Ti$_4$BBi$_2$ (space group #87); r²SCAN; K$_0$ 85 GPa
LiMn$_2$Ga (space group #225); r²SCAN; K$_0$ 71 GPa
NiTi$_2$Te$_4$ (space group #12); r²SCAN; K$_0$ 47 GPa
SrAuAl2 (space group Cmcm); r²SCAN; K$_0$ 56 GPa
C$_{22}$H$_{24}$CuN$_4$O$_4$ (space group #2); r²SCAN+rVV10; K$_0$ 13 GPa
TaMoIrPt (space group Pmmm); r²SCAN; K$_0$ 300 GPa
Nb$_4$Fe$_4$Si$_7$ (space group #139); r²SCAN; K$_0$ 193 GPa
NdYGe$_2$ (space group #31); r²SCAN; K$_0$ 82 GPa
Ni$_5$AlTe$_2$ (space group #139); r²SCAN+rVV10; K$_0$ 49 GPa
TaV$_2$Ga (space group #123); PET-OMAD-S (machine-learned potential); K$_0$ 163 GPa
Hf$_2$Rh$_3$Sn (space group #164); r²SCAN; K$_0$ 180 GPa
Y$_4$PtSeS$_2$ (space group #10); r²SCAN; K$_0$ 80 GPa